Calculated properties

Q: What does r²SCAN give for Sn2Sc3Zr3 in Fmmm, No. 69?
A: The volume of the conventional unit cell (Z = 4) is 716.7 Å³.

Task: estimate the GGA-PBEsol result for TiNb2Sr3O9 in P-3m1, No. 164.
Answer: volume of the conventional unit cell 188.7 Å³ and number of formula units Z 1

Task: estimate the r²SCAN result for In2CuPSe2 in I-4m2, No. 119.
Answer: volume of the conventional unit cell (12 atoms) 299.8 Å³

Task: estimate the r²SCAN+U result for MnFe3Sn2P6O24 in R3, No. 146.
Answer: volume of the conventional unit cell (hexagonal axes) 1327 Å³ and number of formula units Z 3

Q: What does HSE06+D3 give for chalcopyrite lithium indium diselenide?
A: The volume of the conventional unit cell is 395.5 Å³ and the number of atoms in the cell is 16.

Task: estimate the vdW-DF-cx result for PbSrBa2TeS3 in Pm, No. 6.
Answer: volume of the conventional unit cell (Z = 1) 254.6 Å³

Task: estimate the GGA-PBEsol result for Zr3HfP4 in Pm-3m, No. 221.
Answer: volume of the conventional unit cell 142.3 Å³ and number of formula units Z 1

Q: What does r²SCAN give for RhCoBeO4 in P4_122, No. 91?
A: The volume of the conventional unit cell (28 atoms) is 246.7 Å³.

Q: What does rMS-RPBEl give for Ti2Mo2Rh in I4/mmm?
A: The volume of the conventional unit cell is 153.5 Å³ and the number of atoms in the cell is 10.

Task: estimate the PET-OMAD-S (machine-learned potential) result for SrCaNCl in R3m.
Answer: volume of the conventional unit cell (hexagonal axes, Z = 3) 243.8 Å³

Task: estimate the r²SCAN result for Sc2Mg6N in P-31m.
Answer: volume of the conventional unit cell 1105 Å³ and number of formula units Z 6

Task: estimate the r²SCAN+rVV10 result for PtGeTe in Pca2_1, No. 29.
Answer: volume of the conventional unit cell 247.4 Å³ and number of atoms in the cell 12